Simulation summary

At the LDA level, the NbC/AlN/GaN heterostructure under −2.2% strain with an 11-monolayer barrier and In in channel monolayer 3 (remark: planes in order from the GaN) shows a sheet carrier density of 17.7 10¹²/cm², a minimum buckling height of the nitride planes of 0.58 Å, a two-dimensional electron gas (2DEG) depth of 5.62 Å and a subband spacing of 1.19 eV.
At the DFT (r2SCAN) level, cubic SnNiPa [F$\bar{4}$3m, #216] shows a mean atomic volume of 21.9 A^3/atom.
At the DFT (r2SCAN) level, monoclinic dithulium trisulfide (Tm$_2$S$_3$) [P2$_1$/m, #11] shows a r2SCAN Boltzmann-transport lattice thermal conductivity κ$_l$ along the best-conducting direction at room temperature of 4.01 W/(m·K), a thermal-conductivity-weighted median phonon mean free path at room temperature from r2SCAN BTE calculations of 25.5 nm, an isotopically pure average lattice thermal conductivity at room temperature (r2SCAN, BTE) of 2.84 W/(m·K) and a four-phonon contribution to the total scattering rate of heat-carrying phonons at room temperature (BTE, r2SCAN) of 6 %.
According to r²SCAN+rVV10, monoclinic AgGdCaS$_3$ [C2/m, #12] has a largest site-resolved magnetic moment of 6.96 μB and an E(lowest non-FM order) − E(FM) of -3 meV per magnetic atom.